r²SCAN run on Ca₂PdSi₃ in #69 finished: energy above the hull (EAH) = 13 meV/atom, cohesive energy of the solid = 4.43 eV/atom, D(EF) = 0.34 per eV per atom, γ_band = 4.74 mJ/(mol K²), D_calc = 3.61 g/cm³
r²SCAN run on LaScPd₂Ga₂ in #164 finished: energy above the hull (EAH) = 0.0 meV/atom, cohesive energy of the solid = 4.54 eV/atom, D(EF) = 0.67 per eV per atom, γ_band = 9.42 mJ/(mol K²), D_calc = 7.40 g/cm³
r2SCAN+rVV10 run on manganese diselenide (MnSe₂) in #64 finished: energy above the hull (EAH) = 7 meV/atom, cohesive energy of the solid = 3.63 eV/atom, D(EF) = 0.26 per eV per atom, γ_band = 1.86 mJ/(mol K²), D_calc = 5.50 g/cm³
r2SCAN+rVV10 run on CrTeSe4 in C2/m finished: energy above the hull (EAH) = 19 meV/atom, cohesive energy of the solid = 3.18 eV/atom, D(EF) = 0.15 per eV per atom, γ_band = 2.10 mJ/(mol K²), D_calc = 5.67 g/cm³, spin-orbit-corrected formation energy per atom = -0.330 eV/atom
r²SCAN run on Mg₄IrPdSi₂ in #187 finished: energy above the hull (EAH) = 5 meV/atom, cohesive energy of the solid = 3.98 eV/atom, D(EF) = 0.16 per eV per atom, γ_band = 3.12 mJ/(mol K²), D_calc = 5.58 g/cm³, spin-orbit-corrected formation energy per atom = -0.551 eV/atom
r²SCAN run on WPd₃Pt₁₂ in #123 finished: energy above the hull (EAH) = 26 meV/atom, cohesive energy of the solid = 5.64 eV/atom, D(EF) = 1.27 per eV per atom, γ_band = 48.0 mJ/(mol K²), D_calc = 19.44 g/cm³, spin-orbit-corrected formation energy per atom = -0.102 eV/atom
r2SCAN+rVV10 run on ZrInBi2 in P4/mmm finished: energy above the hull (EAH) = 97 meV/atom, cohesive energy of the solid = 3.65 eV/atom, D(EF) = 0.43 per eV per atom, γ_band = 4.04 mJ/(mol K²), D_calc = 9.94 g/cm³, spin-orbit-corrected formation energy per atom = -0.186 eV/atom
r²SCAN run on CePdSbH in #156 finished: energy above the hull (EAH) = 0.0 meV/atom, cohesive energy of the solid = 4.17 eV/atom, D(EF) = 0.44 per eV per atom, γ_band = 4.12 mJ/(mol K²), D_calc = 8.11 g/cm³, spin-orbit-corrected formation energy per atom = -0.925 eV/atom
r²SCAN run on BaCu₄As₂ in #65 finished: energy above the hull (EAH) = 18 meV/atom, cohesive energy of the solid = 3.76 eV/atom, D(EF) = 0.40 per eV per atom, γ_band = 6.58 mJ/(mol K²), D_calc = 6.95 g/cm³
r²SCAN run on AgSe₃ in #139 finished: energy above the hull (EAH) = 118 meV/atom, cohesive energy of the solid = 2.56 eV/atom, D(EF) = 0.23 per eV per atom, γ_band = 2.12 mJ/(mol K²), D_calc = 6.64 g/cm³
r²SCAN run on ZrNb₂Si in #63 finished: energy above the hull (EAH) = 96 meV/atom, cohesive energy of the solid = 6.32 eV/atom, D(EF) = 0.76 per eV per atom, γ_band = 7.20 mJ/(mol K²), D_calc = 6.90 g/cm³
r²SCAN run on ScRu₂In in #123 finished: energy above the hull (EAH) = 30 meV/atom, cohesive energy of the solid = 5.11 eV/atom, D(EF) = 0.84 per eV per atom, γ_band = 7.88 mJ/(mol K²), D_calc = 9.20 g/cm³
r²SCAN run on LaCo₄ in #139 finished: energy above the hull (EAH) = 87 meV/atom, cohesive energy of the solid = 4.51 eV/atom, D(EF) = 0.67 per eV per atom, γ_band = 7.90 mJ/(mol K²), D_calc = 7.79 g/cm³
r²SCAN run on ScMg₃Pt₁₂ in #123 finished: energy above the hull (EAH) = 2 meV/atom, cohesive energy of the solid = 5.58 eV/atom, D(EF) = 0.85 per eV per atom, γ_band = 31.8 mJ/(mol K²), D_calc = 16.68 g/cm³, spin-orbit-corrected formation energy per atom = -0.719 eV/atom
r²SCAN run on La₅IrGe₂N in #36 finished: energy above the hull (EAH) = 26 meV/atom, cohesive energy of the solid = 5.39 eV/atom, D(EF) = 0.58 per eV per atom, γ_band = 12.24 mJ/(mol K²), D_calc = 7.48 g/cm³, spin-orbit-corrected formation energy per atom = -1.012 eV/atom
r2SCAN+rVV10 run on ordered Ta₅Se₀.₅S₁.₅ in #99 finished: energy above the hull (EAH) = 30 meV/atom, cohesive energy of the solid = 7.38 eV/atom, D(EF) = 0.46 per eV per atom, γ_band = 7.56 mJ/(mol K²), D_calc = 13.54 g/cm³, spin-orbit-corrected formation energy per atom = -0.573 eV/atom
r²SCAN run on TbNiSb₂ in #129 (remark: 4f levels left out) finished: energy above the hull (EAH) = 58 meV/atom, D(EF) = 0.55 per eV per atom, γ_band = 5.20 mJ/(mol K²), D_calc = 8.60 g/cm³, spin-orbit-corrected formation energy per atom = -0.769 eV/atom
r²SCAN run on Mg₂TiPt₃ in #123 finished: energy above the hull (EAH) = 9 meV/atom, cohesive energy of the solid = 5.13 eV/atom, D(EF) = 0.38 per eV per atom, γ_band = 5.34 mJ/(mol K²), D_calc = 12.19 g/cm³, spin-orbit-corrected formation energy per atom = -0.915 eV/atom
r²SCAN run on SrAlGe in #194 finished: energy above the hull (EAH) = 0.0 meV/atom, cohesive energy of the solid = 3.65 eV/atom, D(EF) = 0.44 per eV per atom, γ_band = 3.09 mJ/(mol K²), D_calc = 4.07 g/cm³
r2SCAN+rVV10 run on BaSr₂Al₂Sb₄ in #12 finished: energy above the hull (EAH) = 82 meV/atom, cohesive energy of the solid = 3.58 eV/atom, D(EF) = 0.05 per eV per atom, γ_band = 1.08 mJ/(mol K²), D_calc = 4.82 g/cm³, spin-orbit-corrected formation energy per atom = -0.830 eV/atom
r²SCAN run on LaYIn₄ in #216 finished: energy above the hull (EAH) = 89 meV/atom, cohesive energy of the solid = 3.48 eV/atom, D(EF) = 0.44 per eV per atom, γ_band = 6.30 mJ/(mol K²), D_calc = 7.24 g/cm³
r²SCAN run on Y5Zr in Cmmm finished: energy above the hull (EAH) = 118 meV/atom, cohesive energy of the solid = 4.26 eV/atom, D(EF) = 0.91 per eV per atom, γ_band = 12.90 mJ/(mol K²), D_calc = 4.76 g/cm³
r²SCAN run on TaNb₃N in #10 finished: energy above the hull (EAH) = 40 meV/atom, cohesive energy of the solid = 7.00 eV/atom, D(EF) = 0.51 per eV per atom, γ_band = 6.05 mJ/(mol K²), D_calc = 10.09 g/cm³, spin-orbit-corrected formation energy per atom = -0.595 eV/atom
r²SCAN run on Co₂Ni₂Cu in #164 finished: energy above the hull (EAH) = 31 meV/atom, cohesive energy of the solid = 4.52 eV/atom, D(EF) = 0.63 per eV per atom, γ_band = 7.45 mJ/(mol K²), D_calc = 9.23 g/cm³